Task: estimate the DFT-r2SCAN result for SrVHO₂ in P4/mmm, tetragonal.
Answer: wavenumber shift per unit pressure of the highest-lying mode 26.2 cm-1/GPa, γ_i of the highest-frequency mode 2.47, γ_min for phonon modes with ω ≥ 50 cm-1 -0.08 and bulk modulus 135 GPa

Q: What does DFT-r2SCAN give for ZrTi₇N₈ in Fm-3m, cubic?
A: The wavenumber shift per unit pressure of the highest-lying mode is 3.4 cm-1/GPa, the γ_i of the highest-frequency mode is 1.47, the γ_min for phonon modes with ω ≥ 50 cm-1 is 1.17 and the bulk modulus is 288 GPa.